DFT (r2SCAN) predicts that amorphous La81Si19 oxide (remark: a learned potential made the glass) has a static dielectric constant ε_0 of 22.121.
MACE-MPA-0 (machine-learned potential) predicts that ZrO₂ (zirconia) (P4₂/nmc, No. 137) (+2.25% shear strain between [100] and [001]) has an E_strain of -0.069 meV atom⁻¹ and a shearing stress (τ) of -0.072 GPa.